Simulation summary

Formula & Space group & Functional & Threshold energy for direct absorption of 1 per micrometer [eV] & Computed absorption onset relative to the band gap [eV] & Threshold energy for direct absorption of 10 per micrometer [eV] & α_dir(589 nm) [per μm] & Ideal solar cell efficiency η (thickness L = 0.5 μm, direct absorption) [%] \\
\hline
Rb2Sn(PO4)2 & P-3 & r²SCAN shifted to the HSE06 gap & 6.50 & 0.65 & 6.84 & 0.00 & 0.0 \\